LiYCu2P2 in P-3m1 / r2SCAN / electrical resistivity along the a axis at 300 K 40 μΩ cm / ρ (I ∥ c) at 300 K 41 μΩ cm